Calculations on Cs3LaF7 (Cm, monoclinic) with r2SCAN shifted to the HSE06 gap yield a refractive index in the long-wavelength limit of 1.66, an ε_∞ of 2.75, a birefringence in the long-wavelength limit of 0.472, a birefringence Δn at 589 nm of 0.609 and a lowest photon energy with direct absorption coefficient α_dir ≥ 1 μm⁻¹ of 1.78 eV.

Calculations on Ba2Mg(BO3)2 (R-3m, rhombohedral) with r2SCAN shifted to the HSE06 gap yield a refractive index in the long-wavelength limit of 1.78, an ε_∞ of 3.18, an index of refraction at 589 nm of 1.80, a birefringence in the long-wavelength limit of 0.083, a birefringence Δn at 589 nm of 0.088 and an Abbe number of 60.

Calculations on La2MnO2Se2 (Cmc21, orthorhombic) with r2SCAN shifted to the HSE06 gap yield a refractive index in the long-wavelength limit of 2.42, an ε_∞ of 5.84, an index of refraction at 589 nm of 2.57, a birefringence in the long-wavelength limit of 0.113, a birefringence Δn at 589 nm of 0.169 and a lowest photon energy with direct absorption coefficient α_dir ≥ 1 μm⁻¹ of 2.89 eV.

With r2SCAN+rVV10 shifted to the HSE06 gap, we obtain for NdYBr5 (P21/m, monoclinic) a refractive index in the long-wavelength limit of 2.36, an ε_∞ of 5.59, an index of refraction at 589 nm of 2.10, a birefringence in the long-wavelength limit of 0.354, a birefringence Δn at 589 nm of 0.432 and a lowest photon energy with direct absorption coefficient α_dir ≥ 1 μm⁻¹ of 1.08 eV.

With r2SCAN shifted to the HSE06 gap + SOC, we obtain for BaTeCl6 (C2/m, monoclinic) a refractive index in the long-wavelength limit of 2.23, an ε_∞ of 4.97, an index of refraction at 589 nm of 2.47, a birefringence in the long-wavelength limit of 0.172, a birefringence Δn at 589 nm of 0.205 and a lowest photon energy with direct absorption coefficient α_dir ≥ 1 μm⁻¹ of 2.45 eV.

With r2SCAN shifted to the HSE06 gap + SOC, we obtain for CsPbBrCl2 (P4/mbm, tetragonal) a refractive index in the long-wavelength limit of 2.03, an ε_∞ of 4.13, an index of refraction at 589 nm of 2.20, a birefringence in the long-wavelength limit of 0.209, a birefringence Δn at 589 nm of 0.353 and a lowest photon energy with direct absorption coefficient α_dir ≥ 1 μm⁻¹ of 1.79 eV.

Calculations on SrAu2S4 (I41/a, tetragonal) with r2SCAN shifted to the HSE06 gap yield a refractive index in the long-wavelength limit of 2.89, an ε_∞ of 8.37, an index of refraction at 589 nm of 3.65, a birefringence in the long-wavelength limit of 0.534, a birefringence Δn at 589 nm of 0.941 and a lowest photon energy with direct absorption coefficient α_dir ≥ 1 μm⁻¹ of 1.96 eV.

Calculations on Np3S5 (Pnma, orthorhombic) with r2SCAN shifted to the HSE06 gap yield a refractive index in the long-wavelength limit of 3.09, an ε_∞ of 9.55, an index of refraction at 589 nm of 3.01, a birefringence in the long-wavelength limit of 0.189, a birefringence Δn at 589 nm of 0.208 and a lowest photon energy with direct absorption coefficient α_dir ≥ 1 μm⁻¹ of 1.17 eV.

Calculations on CsKMnI4 (P21/m, monoclinic) with r2SCAN+U+rVV10 shifted to the HSE06 gap yield a refractive index in the long-wavelength limit of 1.83, an ε_∞ of 3.35, an index of refraction at 589 nm of 1.88, a birefringence in the long-wavelength limit of 0.015, a birefringence Δn at 589 nm of 0.015 and an Abbe number of 24.

With r2SCAN+rVV10 shifted to the HSE06 gap, we obtain for KZnAs (P-6m2) a refractive index in the long-wavelength limit of 2.80, an ε_∞ of 7.85, an index of refraction at 589 nm of 3.07, a birefringence in the long-wavelength limit of 0.918, a birefringence Δn at 589 nm of 1.129 and a lowest photon energy with direct absorption coefficient α_dir ≥ 1 μm⁻¹ of 1.26 eV.

Calculations on BiGaGeO5 (C2/c, monoclinic) with r2SCAN shifted to the HSE06 gap + SOC yield a refractive index in the long-wavelength limit of 2.14, an ε_∞ of 4.58, an index of refraction at 589 nm of 2.21, a birefringence in the long-wavelength limit of 0.059, a birefringence Δn at 589 nm of 0.057 and an Abbe number of 20.

Calculations on Zr3Pd4Bi4 (I-42m, tetragonal) with r2SCAN shifted to the HSE06 gap yield a refractive index in the long-wavelength limit of 4.44, an ε_∞ of 19.7, an index of refraction at 589 nm of 5.02, a birefringence in the long-wavelength limit of 0.065, a birefringence Δn at 589 nm of 1.154 and a lowest photon energy with direct absorption coefficient α_dir ≥ 1 μm⁻¹ of 1.28 eV.

With r2SCAN+rVV10 shifted to the HSE06 gap, we obtain for Tl2ReCl5F (I4mm, tetragonal) a refractive index in the long-wavelength limit of 2.03, an ε_∞ of 4.12, an index of refraction at 589 nm of 2.10, a birefringence in the long-wavelength limit of 0.044, a birefringence Δn at 589 nm of 0.058 and an Abbe number of 18.

With r2SCAN+rVV10 shifted to the HSE06 gap, we obtain for CuScSnTe3 (Pnma, orthorhombic) a refractive index in the long-wavelength limit of 3.97, an ε_∞ of 15.7, an index of refraction at 589 nm of 5.88, a birefringence in the long-wavelength limit of 0.112, a birefringence Δn at 589 nm of 0.725 and a lowest photon energy with direct absorption coefficient α_dir ≥ 1 μm⁻¹ of 1.60 eV.

With r2SCAN+rVV10 shifted to the HSE06 gap, we obtain for CsCd2NpBr8 (P-3) a refractive index in the long-wavelength limit of 1.83, an ε_∞ of 3.35, an index of refraction at 589 nm of 1.87, a birefringence in the long-wavelength limit of 0.046, a birefringence Δn at 589 nm of 0.055 and an Abbe number of 27.

Calculations on K(NH3)2NH2 (C2221, orthorhombic) with r2SCAN+rVV10 shifted to the HSE06 gap yield a refractive index in the long-wavelength limit of 1.57, an ε_∞ of 2.46, an index of refraction at 589 nm of 1.59, a birefringence in the long-wavelength limit of 0.071, a birefringence Δn at 589 nm of 0.088 and an Abbe number of 37.